Ti2Ta2AlC3 MAX phase was studied in r2SCAN meta-GGA, where its cell volume V (16 atoms) equals 199.7 Å³.
intermetallic AgCd5 [Cm] was studied in r2SCAN meta-GGA, where its volume of the conventional unit cell equals 243.7 Å³, its number of atoms in the cell equals 12 and its volume per atom equals 20.31 Å³.
intermetallic Ca7Ni13 [P-6m2] was studied in r2SCAN meta-GGA, where its cell volume (Z = 1) equals 315.4 Å³.
Within DFT (PBEsol), TaWRe2P4 [Fmm2] is found to have a volume of the conventional unit cell (32 atoms) of 455.7 Å³ and a volume per atom of 14.24 Å³.
Ba3OS2 [P-3m1] was studied in BEEF-vdW, where its unit-cell volume (6 atoms) equals 176.1 Å³.
Within r2SCAN meta-GGA, the barium indium iodide BaInI3 [P21/c] is found to have a cell volume of 893.2 Å³ and a number of atoms in the cell of 20.
the tantalum tin platinum sulfide TaSnPtS6 [Cm] was studied in rVV10, where its conventional cell volume equals 390.2 Å³ and its number of atoms in the cell equals 18.
Within Stillinger-Weber (force field), Cd3ZnSTe3 [Amm2] is found to have a unit cell volume of 478.5 Å³ and a number of formula units Z of 2.